{"compound": "Cu2ZnSi2", "space_group": "C2/m", "system": "+2% biaxial strain in the (001) plane, other dimensions held", "method": "r²SCAN", "mean density of states in a window of roughly ±0.2 eV centred on EF [states/eV per atom]": 0.300, "strain energy [meV/atom]": 8.524, "direction-averaged in-plane stress σip (positive for tension) [GPa]": 4.436}
{"compound": "W4Mn3", "space_group": "R-3m", "method": "r²SCAN", "remark": "doubtful", "mean density of states in a window of roughly ±0.2 eV centred on EF [states/eV per atom]": 0.677, "spin polarization near the Fermi level [%]": -12.30, "maximum spin magnetic moment on a single atom [μ_B]": 3.311}
{"compound": "BaIrO3", "space_group": "P63mc", "system": "(11-20) surface, 11.4 Å film", "method": "TASK", "mean density of states in a window of roughly ±0.2 eV centred on EF [states/eV per atom]": 0.439}
{"compound": "V5Mo3", "space_group": "Pmm2", "method": "optB88-vdW", "mean density of states in a window of roughly ±0.2 eV centred on EF [states/eV per atom]": 0.984}
{"compound": "Ba2Rh2Zn", "space_group": "R-3m", "method": "HSE06", "mean density of states in a window of roughly ±0.2 eV centred on EF [states/eV per atom]": 0.516}
{"compound": "ZrMo2CN2", "space_group": "I4mm", "method": "PBEsol", "mean density of states in a window of roughly ±0.2 eV centred on EF [states/eV per atom]": 0.487, "direction-averaged ωp [eV]": 6.078, "unscreened plasma energy in the basal plane [eV]": 7.211, "intraband plasma energy for polarisation parallel to the c axis [eV]": 2.614, "orientationally averaged ρλ figure of merit [10⁻¹⁶ Ω m²]": 7.908, "basal-plane ρλ [10⁻¹⁶ Ω m²]": 5.795}
{"compound": "V6CN2", "space_group": "P-31m", "method": "HSE06", "mean density of states in a window of roughly ±0.2 eV centred on EF [states/eV per atom]": 0.339, "GH [GPa]": 152.3, "aggregate Young's modulus Y (VRH) [GPa]": 391.0, "elastic tensor component C11 [GPa]": 501.4, "elastic tensor component C12 [GPa]": 194.2, "elastic tensor component C13 [GPa]": 202.4}
{"compound": "TiFeCoSi", "space_group": "F-43m", "system": "+1.5% biaxial strain in the (001) plane", "method": "vdW-DF", "mean density of states in a window of roughly ±0.2 eV centred on EF [states/eV per atom]": 0.483, "average vF [10⁵ m/s]": 2.181, "spin polarization near the Fermi level [%]": 98.09, "maximum spin magnetic moment on a single atom [μ_B]": 0.603}
{"compound": "Sr3Zn4Si2", "space_group": "C2/m", "method": "LDA", "mean density of states in a window of roughly ±0.2 eV centred on EF [states/eV per atom]": 0.411}
{"compound": "Lu4FeZn3", "space_group": "P4/mmm", "system": "on the lattice of Sc4FeZn3", "method": "r²SCAN", "mean density of states in a window of roughly ±0.2 eV centred on EF [states/eV per atom]": 0.629, "GH [GPa]": 53.92, "aggregate Young's modulus Y (VRH) [GPa]": 141.6, "elastic tensor component C11 [GPa]": 178.3, "elastic tensor component C12 [GPa]": 92.28, "elastic tensor component C13 [GPa]": 108.8}
{"compound": "Co4Pd3Ir", "space_group": "Immm", "method": "PBEsol", "remark": "doubtful: the average over energy may be far from the value at the Fermi level itself, and can even change the other way", "mean density of states in a window of roughly ±0.2 eV centred on EF [states/eV per atom]": 1.142}
{"compound": "Sn4GeSi3", "space_group": "R3m", "method": "SCAN+rVV10", "remark": "doubtful", "mean density of states in a window of roughly ±0.2 eV centred on EF [states/eV per atom]": 0.189}
{"compound": "Nb2C", "space_group": "P-3m1", "system": "+1.5% biaxial strain in the (10-10) plane", "method": "r²SCAN", "mean density of states in a window of roughly ±0.2 eV centred on EF [states/eV per atom]": 0.332, "average vF [10⁵ m/s]": 3.508, "strain energy [meV/atom]": 8.015, "direction-averaged in-plane stress σip (positive for tension) [GPa]": 5.888}
{"compound": "Lu2IrCo", "space_group": "P4/mmm", "system": "at 5 GPa", "method": "vdW-DF-cx", "remark": "doubtful: the k-mesh, or the interpolation on it, may be too coarse", "mean density of states in a window of roughly ±0.2 eV centred on EF [states/eV per atom]": 0.424}
{"compound": "La2AsSe", "space_group": "Pmmn", "method": "PBEsol", "mean density of states in a window of roughly ±0.2 eV centred on EF [states/eV per atom]": 0.371, "GH [GPa]": 41.09, "aggregate Young's modulus Y (VRH) [GPa]": 104.1, "Voigt-Reuss-Hill Poisson ratio ν_VRH": 0.267, "vL (polycrystal) [km/s]": 4.489, "vt (polycrystal) [km/s]": 2.530}
{"compound": "Sc3HfCu2", "space_group": "P4/mmm", "method": "PBEsol", "mean density of states in a window of roughly ±0.2 eV centred on EF [states/eV per atom]": 0.893, "GH [GPa]": 44.36, "aggregate Young's modulus Y (VRH) [GPa]": 114.4, "elastic tensor component C11 [GPa]": 143.9, "elastic tensor component C12 [GPa]": 62.67, "elastic tensor component C13 [GPa]": 67.90}